DFT results

Rh$_3$Fe on an a-SiO$_2$ substrate
functional: r²SCAN
remark: a learned potential made the glass
effective work function of the metal on the dielectric: 4.599 eV
separated-electrode WF: 4.746 eV
unrelaxed W$_{ad}$: 0.685 J/m^2

crystalline Mo3HfN4 on amorphous Al2O3 with 4.5 O/nm² between them
functional: r²SCAN
remark: a learned potential made the glass; this method failed its lab check
effective work function of the metal on the dielectric: 5.460 eV

Cd$_3$Ca on an a-Al$_2$O$_3$ substrate
functional: r²SCAN
remark: a learned potential made the glass; this method failed a lab check: effective work function on HfO₂
effective work function of the metal on the dielectric: 3.527 eV

SbW on an a-SiO$_2$ substrate
functional: r²SCAN
remark: a learned potential made the glass
effective work function of the metal on the dielectric: 4.399 eV
separated-electrode WF: 4.413 eV
unrelaxed W$_{ad}$: 0.029 J/m^2

RhSb on an a-SiO$_2$ substrate
functional: r²SCAN
remark: a learned potential made the glass
effective work function of the metal on the dielectric: 4.47 eV
separated-electrode WF: 4.54 eV
unrelaxed W$_{ad}$: 0.036 J/m^2

crystalline HfC on an a-ZrO$_2$ substrate, with 7 interfacial O atoms per nm²
functional: r²SCAN
remark: a learned potential made the glass; this method failed its lab check
effective work function of the metal on the dielectric: 3.617 eV

crystalline MoC on an a-HfO$_2$ substrate, with 4.5 interfacial O atoms per nm²
functional: r²SCAN
remark: a learned potential made the glass; this method failed its lab check
effective work function of the metal on the dielectric: 4.344 eV

largely disordered Al3Ru on amorphous HfO2 with 4.5 O/nm² between them
functional: r²SCAN
remark: a learned potential made the glass; this method failed its lab check
effective work function of the metal on the dielectric: 3.829 eV

crystalline Hf$_3$ZrN$_4$ on an a-ZrO$_2$ substrate, with 4.5 interfacial O atoms per nm²
functional: r²SCAN
remark: a learned potential made the glass; this method failed its lab check
effective work function of the metal on the dielectric: 3.763 eV

Nb$_3$La on an a-Al$_2$O$_3$ substrate
functional: r²SCAN
remark: a learned potential made the glass; this method failed a lab check: effective work function on HfO₂
effective work function of the metal on the dielectric: 3.416 eV

TiZr on an a-HfSiO$_4$ substrate
functional: r²SCAN
remark: a learned potential made the glass; this method failed a lab check: effective work function on HfO₂
effective work function of the metal on the dielectric: 3.966 eV

CdTi on an a-Al$_2$O$_3$ substrate
functional: r²SCAN
remark: a learned potential made the glass; this method failed a lab check: effective work function on HfO₂
effective work function of the metal on the dielectric: 3.71 eV